Simulation summary

Y₂Ni₄Ga₃ (Cmce)
functional: r2SCAN
resistivity–mean free path product along the worst axis: 18.0 ×10⁻¹⁶ Ω m²

Mn₂CN₂O₂ (C2/m)
functional: r2SCAN+rVV10
density of states within about 0.4 eV of the Fermi energy: 0.349 states/eV per atom
largest local magnetic moment (spin contribution): 3.547 μB

Ru₂Si–ZnSe(110) interface
functional: r2SCAN
interface energy E_int: 1.02 J/m^2

Ti₃V₂Ga₃ (Immm)
functional: r2SCAN + spin-orbit coupling
mL(V) with spins along the c direction: -0.016 μB
μ_orb of V (spins ∥ a): -0.017 μB